We ran r2SCAN on Y3RuO6 (R-3) and found that its elastic constant (C11) is 317 GPa, its elastic constant (C12) is 135 GPa, its elastic constant (C13) is 116 GPa, its elastic constant (C33) is 214 GPa, its elastic constant (C44) is 81.3 GPa and its elastic constant (C14) is -0.3 GPa.